Simulation summary

α-Sr2Cu(BO3)2 by r²SCAN => calculated bandgap 1.6 eV
2H Cu3Al martensite by r²SCAN => ρλ along the worst axis 9.04 ×10⁻¹⁶ Ω m²
Y2Au3Zn2 (Cmcm, #63) by r²SCAN => D(EF) 0.51 per eV per atom
ErPt2Si (Pnma, #62) by r²SCAN => Vzz(Si) 1.70 ×10²¹ V/m²
BaMgPdSn2 (I-4m2, #119) by r²SCAN => number of 5p electrons per barium atom in filled states 6.0, normalized first moment of the occupied Ba 5p projected density of states about EF -13.48 eV, number of 4d electrons per palladium atom in filled states 9.5, normalized first moment of the occupied Pd 4d projected density of states about EF -2.58 eV, number of 5s electrons per tin atom in filled states 1.6, normalized first moment of the occupied Sn 5s projected density of states about EF -7.28 eV
Ba2PI (P-3m1, #164) by PBEsol => static relative permittivity 12
SrCuO2 (P4/mmm, #123), on the lattice of CaCuO2 by MACE-MPA-0 (machine-learned potential) => lowest optical-branch frequency at the BZ center (negative for an imaginary mode) 156.5 cm^-1
Cu4Ge3SiO12 (Pmm2) by r²SCAN+rVV10 => stiffness matrix element C44 26.3 GPa, stiffness matrix element C55 30.4 GPa, stiffness matrix element C66 40.2 GPa
InOCl (Pmmn, #59), conduction electrons by HSE06+SOC => Seebeck coefficient S at T = 900 K and doping concentration 1e+18 cm⁻³ -502 uV/K, Seebeck coefficient S at T = 900 K and doping concentration 1e+19 cm⁻³ -306 uV/K, Seebeck coefficient S at T = 900 K and doping concentration 1e+20 cm⁻³ -132 uV/K
LiNbO3-type MgSnO3, neutral missing magnesium atom (v_Mg), Mg-rich by r²SCAN => ΔEf without atomic relaxation 10.46 eV, change in total magnetic moment 2 Bohr magnetons
Al5BN6 (P31m, #157), +2% uniaxial strain along [0001] by r²SCAN => lowest optical-branch frequency at the BZ center (negative for an imaginary mode) 262.6 cm^-1, orientation-averaged phonon thermal conductivity at 300 K 115.3 W/m-K, lattice thermal conductivity κ⊥ (normal to c) at 300 K 114.6 W/m-K, κL along the c axis at 300 K 116.6 W/m-K, direction-averaged lattice contribution to the thermal conductivity at 300 K with every element isotopically pure 115.9 W/m-K
Hg3Ni3PdO8 (C2/m, #12) by r²SCAN+U => absolute local spin moment on Ni including SOC 1.67 Bohr magnetons